{"compound": "monoclinic K3Ce2NpSe6", "space_group": "C2/m", "method": "r2SCAN+rVV10", "total magnetic moment [μB per formula unit]": 6.0}
{"compound": "monoclinic SrAuO2", "space_group": "C2/m", "method": "r2SCAN", "net moment [μB/formula unit]": 0.00}